First-principles data

At the HSE06 with spin–orbit coupling level, the In0.4375Al0.4375Ga0.125As0.0625Sb0.9375/GaSb interface grown on GaSb(001) shows a conduction band offset (GaSb relative to In0.4375Al0.4375Ga0.125As0.0625Sb0.9375) of -0.257 eV, a valence band offset (In0.4375Al0.4375Ga0.125As0.0625Sb0.9375 relative to GaSb) of -0.102 eV, a theoretical bandgap of In0.4375Al0.4375Ga0.125As0.0625Sb0.9375 of 0.949 eV and a theoretical bandgap of GaSb of 0.589 eV.
At the a dielectric-dependent hybrid with spin–orbit coupling level, the β-Al1.25In0.5Ga0.25O3/β-Ga2O3 interface grown on β-Ga2O3(−201) shows a conduction band offset (β-Ga2O3 relative to β-Al1.25In0.5Ga0.25O3) of -0.624 eV, a theoretical bandgap of β-Al1.25In0.5Ga0.25O3 of 5.586 eV and a theoretical bandgap of β-Ga2O3 of 5.050 eV.
At the HSE06 with spin–orbit coupling level, the HgMgS (12.5% Hg)/HgZnS (37.5% Hg) interface grown on GaAs(110) shows a conduction band offset (Hg0.375Zn0.625S relative to Hg0.125Mg0.875S) of -0.787 eV, a valence band offset (Hg0.125Mg0.875S relative to Hg0.375Zn0.625S) of -0.839 eV, a theoretical bandgap of Hg0.125Mg0.875S of 3.422 eV and a theoretical bandgap of Hg0.375Zn0.625S of 1.797 eV.
According to HSE06 with spin–orbit coupling, the InAs/InAsP (31.25% P) interface grown on InAs(001) has a conduction band offset (InAs0.6875P0.3125 relative to InAs) of 0.139 eV, a valence band offset (InAs relative to InAs0.6875P0.3125) of 0.073 eV, a theoretical bandgap of InAs of 0.300 eV and a theoretical bandgap of InAs0.6875P0.3125 of 0.511 eV.
According to HSE06 with spin–orbit coupling, Ge/AlAs on GaAs(110) (remark: this method failed a lab check: barrier for electrons) has a conduction band offset (AlAs relative to Ge) of -0.000706 eV. In experiments on the interface of Ge with AlAs, the conduction band offset is 0.55 eV (AlAs's edge is the higher, 300 K).
At the HSE06 with spin–orbit coupling level, the SiGe (50% Ge)/Si interface grown on Si0.75Ge0.25(001) shows a conduction band offset (Si relative to Si0.5Ge0.5) of -0.338 eV, a valence band offset (Si0.5Ge0.5 relative to Si) of 0.397 eV, a theoretical bandgap of Si0.5Ge0.5 of 0.902 eV and a theoretical bandgap of Si of 0.961 eV. As measured, the interface of Si with Si0.5Ge0.5 has a conduction band offset of 165 meV (Si0.5Ge0.5's edge is the higher, film, strain-symmetrized pseudomorphic superlattice, approximate, temperature-dependent I-V transport) and a valence band offset of 240 meV (Si0.5Ge0.5's edge is the higher, film, strained, on Si0.75Ge0.25 buffer, error 60 meV, in situ x-ray photoemission).
According to HSE06 with spin–orbit coupling, Ge/Ge0.875Sn0.125 on Ge0.875Sn0.125(001) has a conduction band offset (Ge0.875Sn0.125 relative to Ge) of -0.115 eV, a valence band offset (Ge relative to Ge0.875Sn0.125) of -0.0178 eV, a theoretical bandgap of Ge of 0.401 eV and a theoretical bandgap of Ge0.875Sn0.125 of 0.268 eV.
According to HSE06 with spin–orbit coupling, Ge/Si0.71875Ge0.28125 on Ge(110) has a conduction band offset (Si0.71875Ge0.28125 relative to Ge) of -0.285 eV, a valence band offset (Ge relative to Si0.71875Ge0.28125) of 0.417 eV, a theoretical bandgap of Ge of 0.716 eV and a theoretical bandgap of Si0.71875Ge0.28125 of 0.848 eV.
At the HSE06 with spin–orbit coupling level, the Al0.6875Ga0.3125As0.5625Sb0.4375/InAlAs (18.75% In) interface grown on InP(001) shows a conduction band offset (In0.1875Al0.8125As relative to Al0.6875Ga0.3125As0.5625Sb0.4375) of -0.210 eV, a valence band offset (Al0.6875Ga0.3125As0.5625Sb0.4375 relative to In0.1875Al0.8125As) of 0.437 eV, a theoretical bandgap of Al0.6875Ga0.3125As0.5625Sb0.4375 of 1.526 eV and a theoretical bandgap of In0.1875Al0.8125As of 1.753 eV.
According to HSE06 with spin–orbit coupling, the In0.375Al0.625P0.5Sb0.5/In0.5625Al0.4375As0.875P0.125 interface grown on InP(001) has a conduction band offset (In0.5625Al0.4375As0.875P0.125 relative to In0.375Al0.625P0.5Sb0.5) of -0.416 eV, a valence band offset (In0.375Al0.625P0.5Sb0.5 relative to In0.5625Al0.4375As0.875P0.125) of 0.422 eV, a theoretical bandgap of In0.375Al0.625P0.5Sb0.5 of 1.397 eV and a theoretical bandgap of In0.5625Al0.4375As0.875P0.125 of 1.402 eV.
At the HSE06 with spin–orbit coupling level, Zn0.0625Cd0.9375S/Hg0.375Mg0.625S on InP(001) shows a conduction band offset (Hg0.375Mg0.625S relative to Zn0.0625Cd0.9375S) of 0.110 eV, a valence band offset (Zn0.0625Cd0.9375S relative to Hg0.375Mg0.625S) of 0.061 eV, a theoretical bandgap of Zn0.0625Cd0.9375S of 2.104 eV and a theoretical bandgap of Hg0.375Mg0.625S of 2.276 eV.
At the a dielectric-dependent hybrid with spin–orbit coupling level, the β-(Al0.25Ga0.75)2O3/β-(Al0.75Ga0.25)2O3 interface grown on β-(Al0.25Ga0.75)2O3(010) shows a conduction band offset (β-(Al0.75Ga0.25)2O3 relative to β-(Al0.25Ga0.75)2O3) of 1.010 eV, a theoretical bandgap of β-(Al0.25Ga0.75)2O3 of 5.583 eV and a theoretical bandgap of β-(Al0.75Ga0.25)2O3 of 6.785 eV.
According to a dielectric-dependent hybrid with spin–orbit coupling, the β-(Al0.375Ga0.625)2O3/β-(Al0.125Ga0.875)2O3 interface grown on β-(Al0.125Ga0.875)2O3(001) has a conduction band offset (β-(Al0.125Ga0.875)2O3 relative to β-(Al0.375Ga0.625)2O3) of -0.448 eV, a theoretical bandgap of β-(Al0.375Ga0.625)2O3 of 5.806 eV and a theoretical bandgap of β-(Al0.125Ga0.875)2O3 of 5.297 eV.
According to HSE06 with spin–orbit coupling, Al0.5Ga0.5N/In0.3125Al0.5Ga0.1875N on GaN(0001) has a conduction band offset (In0.3125Al0.5Ga0.1875N relative to Al0.5Ga0.5N) of -0.996 eV and a theoretical bandgap of Al0.5Ga0.5N of 4.121 eV.
At the HSE06 with spin–orbit coupling level, Al0.125Ga0.875As0.875P0.125/AlAs on GaAs(110) shows a conduction band offset (AlAs relative to Al0.125Ga0.875As0.875P0.125) of -0.016 eV, a valence band offset (Al0.125Ga0.875As0.875P0.125 relative to AlAs) of 0.467 eV, a theoretical bandgap of Al0.125Ga0.875As0.875P0.125 of 1.518 eV and a theoretical bandgap of AlAs of 1.969 eV.
According to HSE06 with spin–orbit coupling, CdS0.6875Te0.3125/ZnS0.0625Te0.9375 on ZnTe(001) has a conduction band offset (ZnS0.0625Te0.9375 relative to CdS0.6875Te0.3125) of 1.092 eV, a valence band offset (CdS0.6875Te0.3125 relative to ZnS0.0625Te0.9375) of -0.509 eV, a theoretical bandgap of CdS0.6875Te0.3125 of 1.304 eV and a theoretical bandgap of ZnS0.0625Te0.9375 of 1.888 eV.
At the HSE06 with spin–orbit coupling level, Ge/Si0.84375Ge0.15625 on Si0.15625Ge0.84375(001) shows a conduction band offset (Si0.84375Ge0.15625 relative to Ge) of -0.620 eV, a valence band offset (Ge relative to Si0.84375Ge0.15625) of 0.525 eV, a theoretical bandgap of Ge of 0.710 eV and a theoretical bandgap of Si0.84375Ge0.15625 of 0.615 eV.
At the HSE06 with spin–orbit coupling level, the Zn0.9375Mg0.0625S0.0625Te0.9375/Hg0.25Cd0.75Se0.9375Te0.0625 interface grown on GaSb(001) shows a conduction band offset (Hg0.25Cd0.75Se0.9375Te0.0625 relative to Zn0.9375Mg0.0625S0.0625Te0.9375) of -1.487 eV, a valence band offset (Zn0.9375Mg0.0625S0.0625Te0.9375 relative to Hg0.25Cd0.75Se0.9375Te0.0625) of 0.429 eV, a theoretical bandgap of Zn0.9375Mg0.0625S0.0625Te0.9375 of 1.903 eV and a theoretical bandgap of Hg0.25Cd0.75Se0.9375Te0.0625 of 0.844 eV.
According to HSE06 with spin–orbit coupling, the GaAs/InAlP (56.25% In) interface grown on GaAs(001) has a conduction band offset (In0.5625Al0.4375P relative to GaAs) of 0.217 eV, a valence band offset (GaAs relative to In0.5625Al0.4375P) of 0.682 eV, a theoretical bandgap of GaAs of 1.304 eV and a theoretical bandgap of In0.5625Al0.4375P of 2.203 eV.
At the HSE06 with spin–orbit coupling level, the HgCdTe (12.5% Hg)/CdTe interface grown on CdTe(001) shows a conduction band offset (CdTe relative to Hg0.125Cd0.875Te) of 0.185 eV, a valence band offset (Hg0.125Cd0.875Te relative to CdTe) of 0.069 eV, a theoretical bandgap of Hg0.125Cd0.875Te of 1.013 eV and a theoretical bandgap of CdTe of 1.266 eV.
At the HSE06 with spin–orbit coupling level, the AlGaSb (37.5% Al)/InAs interface grown on InAs(001) shows a conduction band offset (InAs relative to Al0.375Ga0.625Sb) of -1.22 eV, a valence band offset (Al0.375Ga0.625Sb relative to InAs) of 0.459 eV, a theoretical bandgap of Al0.375Ga0.625Sb of 1.06 eV and a theoretical bandgap of InAs of 0.300 eV.
According to HSE06 with spin–orbit coupling, the HgCdSe (31.25% Hg)/ZnTe interface grown on GaSb(001) has a conduction band offset (ZnTe relative to Hg0.3125Cd0.6875Se) of 1.680 eV, a valence band offset (Hg0.3125Cd0.6875Se relative to ZnTe) of -0.525 eV, a theoretical bandgap of Hg0.3125Cd0.6875Se of 0.804 eV and a theoretical bandgap of ZnTe of 1.959 eV.
According to a dielectric-dependent hybrid with spin–orbit coupling, the SrTiO3/Sr0.5Pb0.5Hf0.75Ti0.25O3 interface grown on KTaO3(001) (remark: this method failed a lab check: barrier for electrons) has a conduction band offset (Sr0.5Pb0.5Hf0.75Ti0.25O3 relative to SrTiO3) of 0.868 eV.
At the a dielectric-dependent hybrid with spin–orbit coupling level, LaSc0.25In0.75O3/KTaO3 on LaSc0.25In0.75O3(001) (remark: this method failed a lab check: barrier for electrons) shows a conduction band offset (KTaO3 relative to LaSc0.25In0.75O3) of -1.811 eV.
At the a dielectric-dependent hybrid with spin–orbit coupling level, the LaYO3/LaSc0.25Lu0.75O3 interface grown on LaSc0.25Lu0.75O3(001) (remark: this method failed a lab check: barrier for electrons) shows a conduction band offset (LaSc0.25Lu0.75O3 relative to LaYO3) of -0.157 eV.
According to HSE06 with spin–orbit coupling, the InAsP (81.25% P)/InAlAs (50% In) interface grown on InP(001) has a conduction band offset (In0.5Al0.5As relative to InAs0.1875P0.8125) of 0.319 eV, a valence band offset (InAs0.1875P0.8125 relative to In0.5Al0.5As) of -0.0564 eV, a theoretical bandgap of InAs0.1875P0.8125 of 1.17 eV and a theoretical bandgap of In0.5Al0.5As of 1.43 eV.
According to HSE06 with spin–orbit coupling, the In0.0625Al0.1875Ga0.75N/InGaN (18.75% In) interface grown on GaN(0001) has a conduction band offset (In0.1875Ga0.8125N relative to In0.0625Al0.1875Ga0.75N) of -0.598 eV, a theoretical bandgap of In0.0625Al0.1875Ga0.75N of 3.31 eV and a theoretical bandgap of In0.1875Ga0.8125N of 2.39 eV.
According to a dielectric-dependent hybrid with spin–orbit coupling, the β-AlIn0.5Ga0.5O3/β-Ga2O3 interface grown on β-AlIn0.5Ga0.5O3(010) has a conduction band offset (β-Ga2O3 relative to β-AlIn0.5Ga0.5O3) of -0.122 eV, a theoretical bandgap of β-AlIn0.5Ga0.5O3 of 5.136 eV and a theoretical bandgap of β-Ga2O3 of 4.935 eV.
According to HSE06 with spin–orbit coupling, In0.1875Al0.8125As0.625Sb0.375/In0.5Al0.5As0.75Sb0.25 on InP(110) has a conduction band offset (In0.5Al0.5As0.75Sb0.25 relative to In0.1875Al0.8125As0.625Sb0.375) of -0.302 eV, a valence band offset (In0.1875Al0.8125As0.625Sb0.375 relative to In0.5Al0.5As0.75Sb0.25) of -0.104 eV, a theoretical bandgap of In0.1875Al0.8125As0.625Sb0.375 of 1.545 eV and a theoretical bandgap of In0.5Al0.5As0.75Sb0.25 of 1.139 eV.
According to a dielectric-dependent hybrid with spin–orbit coupling, the KTa0.5Sb0.5O3/LaGaO3 interface grown on LaGaO3(001) (remark: this method failed a lab check: barrier for electrons) has a conduction band offset (LaGaO3 relative to KTa0.5Sb0.5O3) of 0.727 eV.
At the HSE06 with spin–orbit coupling level, the In0.5625Ga0.4375P0.5Sb0.5/GaPSb (87.5% Sb) interface grown on InAs(001) shows a conduction band offset (GaP0.125Sb0.875 relative to In0.5625Ga0.4375P0.5Sb0.5) of 0.181 eV, a valence band offset (In0.5625Ga0.4375P0.5Sb0.5 relative to GaP0.125Sb0.875) of -0.312 eV, a theoretical bandgap of In0.5625Ga0.4375P0.5Sb0.5 of 0.674 eV and a theoretical bandgap of GaP0.125Sb0.875 of 0.543 eV.
According to a dielectric-dependent hybrid with spin–orbit coupling, the La0.5Y0.5AlO3/LaAl0.75Sc0.25O3 interface grown on LaAl0.75Sc0.25O3(001) (remark: this method failed a lab check: barrier for electrons) has a conduction band offset (LaAl0.75Sc0.25O3 relative to La0.5Y0.5AlO3) of -0.465 eV.